{"formula": "Ba2PaVO6", "sg": "Fm-3m, #225", "xc": "HSE06", "computed direct gap E_g^dir [eV]": 2.62, "computed E_gap with SO coupling [eV]": 2.60}
{"formula": "K3Sc2TiTe6", "sg": "C2/m, #12", "xc": "HSE06", "computed direct gap E_g^dir [eV]": 1.59, "computed E_gap with SO coupling [eV]": 1.28}
{"formula": "CaCoO3", "sg": "P-1, #2", "xc": "HSE06", "computed direct gap E_g^dir [eV]": 2.86}
{"formula": "MgZnGe2O6", "sg": "C2/c", "xc": "HSE06", "computed direct gap E_g^dir [eV]": 4.56, "computed E_gap with SO coupling [eV]": 4.39}
{"formula": "Li2PbThTe4", "sg": "P2/m, #10", "xc": "HSE06", "computed direct gap E_g^dir [eV]": 1.57, "computed E_gap with SO coupling [eV]": 1.18, "computed direct gap E_g,dir with spin-orbit coupling included [eV]": 1.46}
{"formula": "Cs2NaSmCl6", "sg": "Fm-3m", "xc": "HSE06", "remark": "4f levels left out", "computed direct gap E_g^dir [eV]": 6.40}
{"formula": "C11H10N2O2", "sg": "Cc, #9", "xc": "HSE06", "computed direct gap E_g^dir [eV]": 4.24, "computed E_gap with SO coupling [eV]": 4.18}
{"formula": "RbBi(SO4)2", "sg": "R-3, #148", "xc": "HSE06", "computed direct gap E_g^dir [eV]": 6.08, "computed E_gap with SO coupling [eV]": 4.62, "computed direct gap E_g,dir with spin-orbit coupling included [eV]": 4.68}
{"formula": "BaSrMgTeO6", "sg": "F-43m, #216", "xc": "HSE06", "computed direct gap E_g^dir [eV]": 4.18, "computed E_gap with SO coupling [eV]": 4.18, "computed direct gap E_g,dir with spin-orbit coupling included [eV]": 4.18}
{"formula": "potassium yttrium pentafluoride (K2YF5)", "sg": "Pnma, #62", "xc": "HSE06", "computed direct gap E_g^dir [eV]": 9.22, "computed E_gap with SO coupling [eV]": 9.22}
{"formula": "LiAc2NpS5", "sg": "Cmc21, #36", "xc": "r²SCAN", "computed direct gap E_g^dir [eV]": 0.37, "computed E_gap with SO coupling [eV]": 0.16}
{"formula": "nickel carbodiimide (NiCN2)", "sg": "P63/mmc, #194", "xc": "HSE06", "computed direct gap E_g^dir [eV]": 3.64}
{"formula": "Sm(IO3)3·2H2O", "sg": "P-1, #2", "xc": "HSE06", "remark": "4f levels left out", "computed direct gap E_g^dir [eV]": 5.12, "computed E_gap with SO coupling [eV]": 5.08, "computed direct gap E_g,dir with spin-orbit coupling included [eV]": 5.08}
{"formula": "Zr2PdPtSn2", "sg": "Pm, #6", "xc": "r²SCAN", "computed direct gap E_g^dir [eV]": 0.81, "computed E_gap with SO coupling [eV]": 0.66}
{"formula": "Cu2P3O9", "sg": "Cmcm, #63", "xc": "HSE06", "computed direct gap E_g^dir [eV]": 0.17}
{"formula": "tetragonal silver cadmium iodide", "sg": "I-42m, #121", "xc": "HSE06", "computed direct gap E_g^dir [eV]": 2.82, "computed E_gap with SO coupling [eV]": 2.52, "computed direct gap E_g,dir with spin-orbit coupling included [eV]": 2.52}